First-principles data

NiLiAs (F4̄3m) by PET-OMat-S (machine-learned potential) => volume of the unit cell 171.3 Å³, number of formula units Z 4
CsRbCdZn₂O₄ (Cm) by LDA => volume of the unit cell (18 atoms) 288.9 Å³
In₅As₃S₃ (Pmm2) by r²SCAN+D4 => volume of the unit cell (Z = 1) 309.9 Å³
zinc silicon nitride (P3m1) by PET-MAD-S 1.6 (machine-learned potential) => volume of the unit cell (4 atoms) 41.73 Å³, volume per atom 10.43 Å³
Ta₄N₅ (I4/m) by GGA-PBE => volume of the unit cell (Z = 2) 203.6 Å³, volume per atom 11.31 Å³
GaAlSb2 (R3m) by SevenNet-0 (machine-learned potential) => volume of the unit cell (hexagonal axes) 362.5 Å³, number of formula units Z 3
Pt₃Tl₂ (P6₃/mmc) by r²SCAN+rVV10 => volume of the unit cell (20 atoms) 386.0 Å³
ordered Sn₀.₅Si₀.₅O₂ (C222₁) by SevenNet-0+D3(BJ) (machine-learned potential) => volume of the unit cell 374.5 Å³, number of atoms in the cell 24